First-principles data

Calculations on Ca3PdN (space group Pnma) with HSE06 yield a theoretical energy band gap of 0.00 eV.
Calculations on RbKCaH4 (space group I4mm) with revTPSS yield a theoretical energy band gap of 3.89 eV.
Calculations on BaNiAuP(101) surface (space group P4/nmm) (7.3 Å film) with GAM yield a theoretical energy band gap of 0.00 eV.
With PBEsol, we obtain for MgBeZn2Te4 (space group R3m) (-2.4% biaxial strain in the (10-10) plane, other dimensions held) a theoretical energy band gap of 1.74 eV.
With HSE06, we obtain for LiEuPS4 (space group I41/acd) a theoretical energy band gap of 2.51 eV.
With HSE06+D3, we obtain for zinc blende manganese monotelluride a theoretical energy band gap of 2.77 eV. Experimentally, MnTe (zincblende, F-43m) has a band gap of 3.2 eV (film).
With r2SCAN, we obtain for Sn16O31 (space group Fmm2) a theoretical energy band gap of 1.65 eV.
With HSE06, we obtain for TiMoPtAl3 (space group Amm2) a theoretical energy band gap of 0.00 eV.
With GW (G0W0@r2SCAN), we obtain for Hf2ZrS6 (space group C2/m) a theoretical energy band gap of 2.02 eV.
With WC, we obtain for magnesium metasilicate (MgSiO3) (space group R32) (at 2 GPa) a theoretical energy band gap of 5.27 eV. As measured, MgSiO3 (enstatite, Pbca) at ambient pressure has a band gap of 8.8 eV (300 K, normal-incidence specular reflectance).
Calculations on Ag2CdGeTe3Se (space group Cm) with HSE06 yield a theoretical energy band gap of 0.64 eV.
Calculations on Ta2MoTe2S4 (space group P3m1) with HSE06 yield a theoretical energy band gap of 0.00 eV.
Calculations on Ba2Ag2NiO2Se2 (space group I4/mmm) with HSE06 yield a theoretical energy band gap of 1.52 eV.
With HSE06, we obtain for Tl4MnSnF12 (space group R-3m) a theoretical energy band gap of 3.47 eV.
With HSE06, we obtain for CaTi2O5 (space group C2) (remark: doubtful: the cell isn't fully relaxed) a theoretical energy band gap of 3.77 eV.
With HSE06, we obtain for YAlTe3 (space group Ama2) a theoretical energy band gap of 1.62 eV.
Calculations on C11H8Br3O7Re (space group P-1) with r2SCAN+rVV10 yield a theoretical energy band gap of 2.04 eV.
Calculations on Ni4PdPt3 (space group P4mm) with HSE06 yield a theoretical energy band gap of 0.00 eV.
With HSE06, we obtain for ordered Ge0.125Si0.875 (space group Pbam) a theoretical energy band gap of 1.34 eV.
With r2SCANh, we obtain for uvarovite (Ca3Cr2Si3O12) a theoretical energy band gap of 4.82 eV.
With r2SCAN+rVV10, we obtain for LiH9C5O2 (space group P21/c) a theoretical energy band gap of 5.70 eV.
With r2SCAN, we obtain for Nb6Mo5Cu(001) surface (space group Immm) (20.2 Å film) a theoretical energy band gap of 0.00 eV.
Calculations on Ti3MoC3N (space group Amm2) with AM05 yield a theoretical energy band gap of 0.00 eV.
With r2SCAN, we obtain for CrFe2AlC (space group P4/mmm) a theoretical energy band gap of 0.00 eV.
With HSE06, we obtain for CaMg30CoO32 (space group P4/mmm) a theoretical energy band gap of 4.64 eV.
Calculations on CuGaGe2P4 (space group P-42m) with HSE06 yield a theoretical energy band gap of 0.68 eV.
With PBEsol+DMFT, we obtain for WC-type ruthenium monoboride (+1.2% biaxial strain in the (11-20) plane) a theoretical energy band gap of 0.00 eV.
With PBEsol, we obtain for NbIr3Si4 (space group R3) a theoretical energy band gap of 0.00 eV.
With HSE06, we obtain for Sr3CaPo4 (space group Cmmm) a theoretical energy band gap of 2.16 eV.
With GW (G0W0@r2SCAN), we obtain for discandium trisulfide (Sc2S3) (space group Fddd) a theoretical energy band gap of 2.50 eV. Measurements on it find a band gap of 2.8 eV.
With GW (G0W0@r2SCAN), we obtain for Pb2(SeO4)F2 (space group C2/c) a theoretical energy band gap of 5.69 eV.
Calculations on VTaSiC3 (space group P3m1) (+1% uniaxial strain along [1-100]) with HSE06 yield a theoretical energy band gap of 0.00 eV.